La2 O6 Sr1 Zr1 [R3] was studied in r²SCAN, where its largest component of the Pockels tensor equals 3.90 pm/V, its maximum n³r equals 32.9 pm/V and its maximum electro-optic figure of merit n³r/ε (ε along the field) equals 1.70 pm/V.